Computed values

Calculations on conduction-band electrons in YBi(PO4)2 (I-4m2, tetragonal) with r2SCAN + spin-orbit coupling yield a highest power factor over relaxation time (with a coefficient of at least 100 microvolt per K, 300 K) of 11 ×10¹⁰ W/(m K² s). With r2SCAN + spin-orbit coupling, we obtain for electrons in K3MnCrO8 (R3m) (remark: The undoped crystal's own electrons and holes change the coefficient by 10 μV/K or more up to 10¹⁸ per cm³ at 600 K and up to 10²⁰ at 900 K, and the second set's often at heavier doping and lower temperature too. Those values, of which some even have their sign reversed, hang on the gap, and on giving electrons and holes the same relaxation time. r2SCAN usually makes a gap too narrow. HSE06 gives these bands a gap of 2.05 eV; The electrons are so heavy that they may hop rather than move in bands, which the calculation assumes) a highest power factor over relaxation time (300 K) of 4.1 ×10¹⁰ W/(m K² s), a highest power factor over relaxation time (600 K) of 3.4 ×10¹⁰ W/(m K² s) and a highest power factor over relaxation time (900 K) of 2.7 ×10¹⁰ W/(m K² s). Calculations on conduction-band electrons in beta-Si3N4 (P6_3/m, hexagonal) with r2SCAN + spin-orbit coupling yield a highest power factor over relaxation time (300 K) of 21 ×10¹⁰ W/(m K² s), a highest power factor over relaxation time (600 K) of 59 ×10¹⁰ W/(m K² s) and a highest power factor over relaxation time (900 K) of 100 ×10¹⁰ W/(m K² s). Calculations on p-type carriers in BiScTe3 (bismuth scandium telluride) (R3m, rhombohedral) with HSE06 + spin-orbit coupling yield a highest power factor over relaxation time (300 K) of 4.9 ×10¹⁰ W/(m K² s), a highest power factor over relaxation time (600 K) of 15 ×10¹⁰ W/(m K² s) and a highest power factor over relaxation time (900 K) of 27 ×10¹⁰ W/(m K² s). With HSE06 + spin-orbit coupling, we obtain for p-type carriers in Rb3Sb2Br9 (P-3m1, trigonal) a highest power factor over relaxation time (300 K) of 6.8 ×10¹⁰ W/(m K² s), a highest power factor over relaxation time (600 K) of 14 ×10¹⁰ W/(m K² s) and a highest power factor over relaxation time (900 K) of 20 ×10¹⁰ W/(m K² s). Calculations on p-type carriers in AgAuCl4 (silver gold chloride) (C2/c, monoclinic) with r2SCAN + spin-orbit coupling (remark: The undoped crystal's own electrons and holes change the coefficient by 10 μV/K or more up to 10¹⁸ per cm³ at 600 K and up to 10¹⁹ at 900 K, and the second set's often at heavier doping and lower temperature too. Those values, of which some even have their sign reversed, hang on the gap, and on giving electrons and holes the same relaxation time. r2SCAN usually makes a gap too narrow. HSE06 gives these bands a gap of 1.83 eV) yield a highest power factor over relaxation time (300 K) of 12 ×10¹⁰ W/(m K² s). Calculations on p-type carriers in GeSbS (Pnna, orthorhombic) with HSE06 + spin-orbit coupling yield a highest power factor over relaxation time (300 K) of 14 ×10¹⁰ W/(m K² s), a highest power factor over relaxation time (600 K) of 25 ×10¹⁰ W/(m K² s) and a highest power factor over relaxation time (900 K) of 30 ×10¹⁰ W/(m K² s). Calculations on electrons in BaLaMgSbO6 (F-43m) with r2SCAN + spin-orbit coupling (remark: The electrons are so heavy that they may hop rather than move in bands, which the calculation assumes) yield a highest power factor over relaxation time (300 K) of 3.2 ×10¹⁰ W/(m K² s), a highest power factor over relaxation time (600 K) of 2.2 ×10¹⁰ W/(m K² s) and a highest power factor over relaxation time (900 K) of 1.8 ×10¹⁰ W/(m K² s). With r2SCAN + spin-orbit coupling, we obtain for p-type carriers in ordered Hf0.5Ti0.5O2 (I-4m2, tetragonal) a highest power factor over relaxation time (300 K) of 10 ×10¹⁰ W/(m K² s), a highest power factor over relaxation time (600 K) of 26 ×10¹⁰ W/(m K² s) and a highest power factor over relaxation time (900 K) of 42 ×10¹⁰ W/(m K² s). With r2SCAN + spin-orbit coupling, we obtain for electrons in Nb3TeI7 (P3m1) (remark: The undoped crystal's own electrons and holes change the coefficient by 10 μV/K or more up to 10¹⁸ per cm³ at 600 K and up to 10¹⁹ at 900 K, and the second set's often at heavier doping and lower temperature too. Those values hang on the gap, and on giving electrons and holes the same relaxation time. r2SCAN usually makes a gap too narrow. HSE06 gives these bands a gap of 1.08 eV) a highest power factor over relaxation time (300 K) of 6.2 ×10¹⁰ W/(m K² s), a highest power factor over relaxation time (600 K) of 12 ×10¹⁰ W/(m K² s) and a highest power factor over relaxation time (900 K) of 13 ×10¹⁰ W/(m K² s). With HSE06 + spin-orbit coupling, we obtain for p-type carriers in MgCd2ZnTe4 (magnesium cadmium zinc telluride) (I-4, tetragonal) a highest power factor over relaxation time (300 K) of 6.3 ×10¹⁰ W/(m K² s), a highest power factor over relaxation time (600 K) of 18 ×10¹⁰ W/(m K² s) and a highest power factor over relaxation time (900 K) of 34 ×10¹⁰ W/(m K² s). With HSE06 + spin-orbit coupling, we obtain for conduction-band electrons in NbSeCl3 (P2/c, monoclinic) a highest power factor over relaxation time (300 K) of 6.7 ×10¹⁰ W/(m K² s), a highest power factor over relaxation time (600 K) of 11 ×10¹⁰ W/(m K² s) and a highest power factor over relaxation time (900 K) of 11 ×10¹⁰ W/(m K² s). Calculations on p-type carriers in Sr3YRhO6 (strontium yttrium rhodium oxide) (R-3c, rhombohedral) with r2SCAN + spin-orbit coupling (remark: The holes are so heavy that they may hop rather than move in bands, which the calculation assumes) yield a highest power factor over relaxation time (300 K) of 9.6 ×10¹⁰ W/(m K² s), a highest power factor over relaxation time (600 K) of 9.9 ×10¹⁰ W/(m K² s) and a highest power factor over relaxation time (900 K) of 9.4 ×10¹⁰ W/(m K² s). With HSE06 + spin-orbit coupling, we obtain for p-type carriers in Li2B6O9F2 (Cc, monoclinic) (remark: The holes are so heavy that they may hop rather than move in bands, which the calculation assumes) a highest power factor over relaxation time (300 K) of 6.4 ×10¹⁰ W/(m K² s), a highest power factor over relaxation time (600 K) of 6.5 ×10¹⁰ W/(m K² s) and a highest power factor over relaxation time (900 K) of 6.2 ×10¹⁰ W/(m K² s). With HSE06 + spin-orbit coupling, we obtain for holes in Ba2TiSe3S (Immm) a highest power factor over relaxation time (300 K) of 12 ×10¹⁰ W/(m K² s), a highest power factor over relaxation time (600 K) of 33 ×10¹⁰ W/(m K² s) and a highest power factor over relaxation time (900 K) of 52 ×10¹⁰ W/(m K² s). Calculations on conduction-band electrons in ScPtP (scandium platinum phosphide) (Pnma, orthorhombic) with r2SCAN + spin-orbit coupling (remark: The undoped crystal's own electrons and holes change the coefficient by 10 μV/K or more up to 10²⁰ per cm³ at 300 K, up to 10²⁰ at 600 K and up to 10²¹ at 900 K, and the second set's often at heavier doping and lower temperature too. Those values hang on the overlap, and on giving electrons and holes the same relaxation time. r2SCAN can close a real gap. HSE06 gives these bands no gap) yield a highest power factor over relaxation time (300 K) of 3.1 ×10¹⁰ W/(m K² s), a highest power factor over relaxation time (600 K) of 12 ×10¹⁰ W/(m K² s) and a highest power factor over relaxation time (900 K) of 21 ×10¹⁰ W/(m K² s).